First-principles data

Co1 Cu1 O4 (space group No. 109), at the lattice parameters of IrCuO4 / r2SCAN / DOS within ~0.4 eV of EF 0.612 states/eV per atom / spin polarization near EF -50.91 % / stiffness matrix element C11 -4.06 GPa / stiffness matrix element C12 -188.3 GPa / stiffness matrix element C13 85.78 GPa / stiffness matrix element C33 181.2 GPa
rhombohedral trinickel carbide, (0001) surface, terminated by a half layer of C over 3 Ni / r2SCAN / E_vac − EF 5.42 eV
Cs1 I1 K2 O1 (space group No. 123) / PBEsol+D4 (remark: doubtful: the cell and its end members may not have kept one structure) / ΔE_mix vs. Pm-3m K3OI and Pm-3m Cs3OI 20.27 meV per atom
chalcopyrite cadmium germanium diphosphide / PBEsol / lowest optical phonon frequency at Γ (imaginary shown as negative) 60.11 cm⁻¹
Hf2 Sb3 Sc3 (space group No. 193) / r2SCAN / formation energy per atom -0.82 eV atom⁻¹
Co1 Ge1 O6 Y2 (space group No. 14), at 300 kelvin / r2SCAN+U / ω at 50% κph accumulation 74 cm⁻¹ / ω at 90% κph accumulation 210 cm⁻¹
Ag2 Ge1 Hg1 Se2 Te2 (space group No. 5) / HSE06 + spin-orbit coupling / undoped Seebeck coefficient along the third-best conducting direction at room temperature -662 μV/K / undoped Seebeck coefficient along the third-best conducting direction at 600 K -350 μV/K / undoped Seebeck coefficient along the third-best conducting direction at 900 K -253 μV/K
chalcopyrite GaAlN2, N_Ga defect / r2SCAN with HSE06 band edges (remark: further charges may be stable) / charge-state transition level (−/3−) referenced to the VBM 3.91 eV / charge-state transition level (−/3−) under the CBM 0.32 eV
Co2 Ge3 Rh1 Sc3 (space group No. 38), (010) surface, d_slab = 5.5 Å / HSE06 / DOS within ~0.2 eV of EF 0.321 states/eV per atom / spin polarization near EF 6.22 % / largest on-site spin moment 1.904 μ_B
O6 Rb1 Sb1 Se1 (space group No. 149) / r2SCAN / in-plane (ab) hole effective mass 14 mₑ / hole mass parallel to the c-axis 36 mₑ
Cd1 Ga1 Sb1 Se1 (space group No. 160), -1% (0001) biaxial strain / PBEsol / elastic strain energy 2.504 meV per atom / half-trace of the in-plane stress tensor (compression negative) -1.070 GPa
B2 Mn4 Ta1 Ti1 (space group No. 38) / SOGGA / computed VBM–CBM gap 0.00 eV